Calculated properties

| formula | symmetry | theory | DOS(EF) [per eV per atom] |
|---|---|---|---|
| AcURu2 | R-3m | DFT-r2SCAN | 0.64 |
| Bi₃InPd₄Sr₂ | P4̄m2, #115 | r2SCAN+rVV10 | 0.51 |
| Mn₂VTi | P4/mmm, #123 | DFT-r2SCAN | 0.65 |
| Cu2AsSe2S | Cmc21 | DFT-r2SCAN | 0.56 |
| Sc5Sn2Si2 | Cmce | DFT-r2SCAN | 0.35 |
| Sc₄O | Cmce, #64 | DFT-r2SCAN | 0.79 |
| Sc2Zn3Ge3 | Pmmm | DFT-r2SCAN | 0.33 |
| RbMg4Tl5 | P4/mmm | DFT-r2SCAN | 0.34 |
| SnInNi₂ | Pmm2, #25 | DFT-r2SCAN | 0.52 |
| Fe₂C | P3̄1m, #162 | DFT-r2SCAN | 0.57 |
| V4Mn3Rh | P4/mmm | DFT-r2SCAN | 0.85 |
| AlYLa₂ | P4mm, #99 | DFT-r2SCAN | 0.72 |
| RhNi₁₂Ge₃ | P4/mmm, #123 | DFT-r2SCAN | 0.77 |
| RhCa₃ | Pnma, #62 | DFT-r2SCAN | 0.53 |
| Zn₂Pd₉V | P4/mmm, #123 | DFT-r2SCAN | 0.84 |
| Ag3BSe4 | Pmn21 | DFT-r2SCAN | 0.72 |
| MoMgSc | P4/nmm, #129 | DFT-r2SCAN | 0.65 |
| AlGa₂Ir₂NiHf₃ | Amm2, #38 | DFT-r2SCAN | 0.21 |
| PtRh₃La₂Si₄ | P4̄m2, #115 | DFT-r2SCAN | 0.54 |
| IrMgCa₄ | C2/c, #15 | DFT-r2SCAN | 0.61 |
| Am2Pd3AuSi4 | P-4m2 | DFT-r2SCAN | 0.61 |
| ZrY₃P₄ | Cmmm, #65 | DFT-r2SCAN | 0.21 |
| NbTi₅O₁₂ | C2/m, #12 | r2SCAN+U | 0.29 |
| Fe₂Zr₄N | Fd3̄m, #227 | DFT-r2SCAN | 0.72 |
| Cd₂Sm | P6/mmm, #191 | DFT-r2SCAN | 0.71 |
| Rh14IrCu | Amm2 | DFT-r2SCAN | 1.41 |
| Ru₃BaO₁₂ | R3c, #161 | DFT-r2SCAN | 0.75 |
| InNb₈ | I4/mmm, #139 | DFT-r2SCAN | 0.98 |
| IrMnGe | P6̄2m, #189 | DFT-r2SCAN | 0.37 |
| AuPd₂Mg₃Y₃ | P6̄2m, #189 | DFT-r2SCAN | 0.81 |
| NaRh2O4 | Pnma | DFT-r2SCAN | 0.18 |
| Ti2TaAl3 | Cmmm | DFT-r2SCAN | 0.59 |